Computed values

When Cs2LiLaBr6 (cesium lanthanum lithium bromide) [No. 164] is calculated with r2SCAN+rVV10, the total spin moment is 0.00 μB per formula unit. We ran r2SCAN on Y2Mn3Ni [No. 166] and found that its total spin moment is 0.00 μB per formula unit. When Mg2SnI6 [No. 162] is calculated with r2SCAN+rVV10, the total spin moment is 0.00 μB per formula unit. We ran r2SCAN on TiCu2 [Cmcm] and found that its total spin moment is 0.00 μB per formula unit. We ran r2SCANh on Zn4SbSe2Br [I-42m] and found that its total spin moment is 0.00 μB per formula unit. When La4IrSi [No. 11] is calculated with r2SCAN, the total spin moment is 0.67 μB per formula unit. We ran r2SCAN on Sc3TiO6 [No. 148] (remark: the magnetic order is undecided) and found that its total spin moment is 1.0 μB per formula unit. We ran r2SCAN+rVV10 on Ru5Rh3 [No. 229] (remark: another spin order may be lower) and found that its total spin moment is 9.45 μB per formula unit. When Sr3Si2O7 [No. 139] is calculated with r2SCAN, the total spin moment is 0.00 μB per formula unit. When Na8Cu5O10 [Cm] is calculated with r2SCAN, the total spin moment is 0.00 μB per formula unit. We ran r2SCAN+rVV10 on Fr3RaPt2PbSb3 [No. 6] and found that its total spin moment is 0.00 μB per formula unit. When K4Na2MnCl8 [I4/mmm] is calculated with HSE06 (remark: another spin order may be lower), the total spin moment is 5.00 μB per formula unit. We ran r2SCAN on Cs2W3O9(TeO3) [No. 173] and found that its total spin moment is 0.00 μB per formula unit. We ran EV93 on Ta2Ag9Ni [P4/mmm] (remark: doubtful: a missing or small moment may come from starting with too little spin, or none) and found that its total spin moment is 0.00 μB per formula unit. When AgHg2InS4 [No. 121] is calculated with r2SCAN+rVV10, the total spin moment is 0.00 μB per formula unit. We ran r2SCAN+U+rVV10 on Pb3TiO4 [P42/mbc] and found that its total spin moment is 0.00 μB per formula unit.